First-principles data

According to RPBE, Tb4As3S (I4/mmm) has an E$_{ad}$ of N using RPBE of 0.80 eV.